First-principles data

Within r²SCAN+rVV10, TiP2S8 in No. 118 (temp. 600 K) is found to have a lattice component of thermal conductivity (κ_l) of 0.83 W/mK, a monoisotopic lattice thermal conductivity of 0.85 W/mK, a κ_lat (grain size 100 nm) of 0.75 W/mK, a thermal diffusivity of the lattice of 0.50 mm²/s, a volumetric specific heat at constant volume of 1.64 MJ/(m³ K) and a heat-capacity-weighted phonon–phonon linewidth in per cent of frequency of 4.9.
Sr6Sn2O in No. 14 was studied in r²SCAN shifted to the HSE06 gap, where its refractive index n along [010] at λ = 589 nm equals 3.71, its n at 589 nm along the indicatrix axis 19° from the crystallographic c axis equals 3.81 and its refractive index n at 16° from [100] (λ = 589 nm) equals 3.91.
Within PBE0, bismuth selenobromide (BiSeBr) in No. 11 (lattice parameters set to BiSeI values) is found to have a computed energy band gap of 2.57 eV. Experimentally, unstrained BiSeBr (Pnma) has an optical gap of 1.5 eV (light polarised E parallel to c).
Within r²SCAN, Sr3Zn4Si2 in No. 12 is found to have a K_0 of 48 GPa.
Electrons in Ca2InAlS5 in Cmc21 was studied in r²SCAN+SOC, where its absolute Seebeck coefficient S(T = 300 K) at doping level N = 1e+18 cm⁻³ equals -567 uV/K, its absolute Seebeck coefficient S(T = 300 K) at doping level N = 1e+19 cm⁻³ equals -370 uV/K, its absolute Seebeck coefficient S(T = 300 K) at doping level N = 1e+20 cm⁻³ equals -182 uV/K and its absolute Seebeck coefficient S(T = 300 K) at doping level N = 1e+21 cm⁻³ equals -40 uV/K.
Within r²SCAN with HSE06 band edges, the Vac_Rb defect in Rb2ThF6 in No. 189 (remark: further charges may be stable) is found to have a zero-phonon energy for electron capture at a centre of charge 0 of 6.32 eV, a lattice reorganization energy λ (e⁻ capture, initial q = 0) of 2.92 eV, a mean phonon energy of the q → q − 1 electron-capture transition with q = 0 of 46 meV, a HR factor S, lower limit (e⁻ capture, charge state 0) of 64.3, a classical energy barrier to non-radiative electron capture by the defect in charge state 0 of 0.98 eV and a PL peak position for radiative electron capture by the 0 charge state of 3.39 eV.
Within r²SCAN+rVV10 with HSE06 band edges, Sn on In's site in wurtzite InP in P63mc is found to have a (+1/0) defect level above the top of the valence band of 1.47 eV and a (+1/0) defect level below the bottom of the conduction band of 0.01 eV.
LiTl3Np2Te6 in No. 12 was studied in r²SCAN+rVV10, where its avg. Bader charge (Li) equals 0.91 e, its avg. Bader charge (Tl) equals 0.48 e, its avg. Bader charge (Np) equals 1.68 e and its avg. Bader charge (Te) equals -0.95 e.
The As_i defect in BaMg5As4 in No. 164 was studied in r²SCAN with HSE06 band edges (remark: further charges may be stable), where its zero-phonon energy for electron capture at a centre of charge 0 equals 0.75 eV, its lattice reorganization energy λ (e⁻ capture, initial q = 0) equals 0.41 eV, its mean phonon energy of the q → q − 1 electron-capture transition with q = 0 equals 25 meV, its HR factor S, lower limit (e⁻ capture, charge state 0) equals 16.7 and its classical energy barrier to non-radiative electron capture by the defect in charge state 0 equals 0.07 eV.
Antisite vanadium on the Al sublattice in aluminum vanadate (AlVO4) in No. 2 (2i Wyckoff site with reduced coordinates (0.25, 0.8, 0.09)) was studied in HSE06, where its (+2/+1) defect level above the top of the valence band equals 0.95 eV, its (+2/+1) defect level below the bottom of the conduction band equals 3.76 eV, its (+1/0) defect level above the top of the valence band equals 2.28 eV, its (+1/0) defect level below the bottom of the conduction band equals 2.43 eV, its (0/-1) defect level above the top of the valence band equals 3.89 eV and its (0/-1) defect level below the bottom of the conduction band equals 0.83 eV.
Within r²SCAN+rVV10, SiAlBOx glass (Si:Al:B = 68:21:11) (remark: a learned potential made the glass) is found to have a density of 2.273 g/cm^3, a tensile modulus of 64.195 GPa, a mean coordination of the cations of 3.915, an average nearest-neighbor bond length of 1.629 Å and a formation energy per atom of -2.943 eV atom⁻¹.
Within HSE06, NaAg2IrCl8 in No. 10 is found to have a computed single-spin-channel band gap of 3.61 eV.
SrAgGa4 in No. 63 was studied in r²SCAN, where its Sr-4d N(E_F) per eV per Sr atom equals 0.23, its Ag-4d N(E_F) per eV per Ag atom equals 0.052, its Ga-4s N(E_F) per eV per Ga atom equals 0.065 and its Ga-4p N(E_F) per eV per Ga atom equals 0.22.
The P_Si–Zn_Si complex in diamond cubic silicon was studied in HSE06 (remark: shallow levels aren't counted), where its highest stable q equals 0 e and its most negative stable charge state equals -1 e.
KZnMnCl5 in No. 15 was studied in HSE06, where its computed energy band gap equals 5.05 eV.
Within RPBE, the Sc3Ru4Bi (110) surface in No. 229 is found to have an adsorption energy of intact N2 (RPBE) of -1.38 eV.